| compound | symmetry | case | theory | result |
|---|---|---|---|---|
| monoclinic SbO₂F | Cc | Oᵢ center | HSE06 | transition level above valence band (+2/0) 1.74 eV; transition level below conduction band (+2/0) 1.50 eV |
| monoclinic Ge(SeO₃)₂ | P2₁/c | Oᵢ center | HSE06 | transition level above valence band (+1/0) 0.36 eV; transition level below conduction band (+1/0) 5.46 eV; transition level above valence band (0/-2) 4.00 eV; transition level below conduction band (0/-2) 1.82 eV |